Calculated properties

When K2Tl2PtO6 in C2/m is calculated with r2SCAN, the bandgap pressure coefficient αP is 31.1 meV/GPa, the calculated band gap volume deformation potential is -2.03 eV, the calculated derivative of the smallest direct gap with respect to ln V is -2.15 eV and the bulk modulus B is 65.4 GPa.
We ran r2SCAN on CaTeO4 in P2/c and found that its bandgap pressure coefficient αP is 38.5 meV/GPa, its calculated band gap volume deformation potential is -4.07 eV, its calculated derivative of the smallest direct gap with respect to ln V is -4.07 eV and its bulk modulus B is 106 GPa.
When SrY2O4 in Cmcm is calculated with r2SCAN, the bandgap pressure coefficient αP is -9.4 meV/GPa, the calculated band gap volume deformation potential is 1.21 eV, the calculated derivative of the smallest direct gap with respect to ln V is 1.30 eV and the bulk modulus B is 128 GPa.
When K2CuCl4·2H2O in P42/mnm is calculated with r2SCAN, the bandgap pressure coefficient αP is -31.8 meV/GPa, the calculated band gap volume deformation potential is 0.69 eV, the calculated derivative of the smallest direct gap with respect to ln V is 2.14 eV, the log-log slope of magnetic moment versus volume is 0.03 and the bulk modulus B is 21.7 GPa.
We ran r2SCAN+rVV10 on CsFe2Se3 in Cmcm and found that its bandgap pressure coefficient αP is -44.4 meV/GPa, its calculated band gap volume deformation potential is 0.84 eV, its calculated derivative of the smallest direct gap with respect to ln V is 0.85 eV, its log-log slope of magnetic moment versus volume is 0.18 and its bulk modulus B is 18.9 GPa.